crystal & symmetry & system & functional & result \\
\hline
Ba3Sn2O7 & Cmmm, #65 & hole-type charge carriers & HSE06 + spin-orbit coupling & largest ratio of power factor to scattering time at 300 K 12 ×10¹⁰ W/(m K² s); largest ratio of power factor to scattering time at 600 K 29 ×10¹⁰ W/(m K² s); largest ratio of power factor to scattering time at 900 K 36 ×10¹⁰ W/(m K² s) \\
Hf2CAs & P63/mmc, #194 & - & r²SCAN & volume 15.8 A^3/atom \\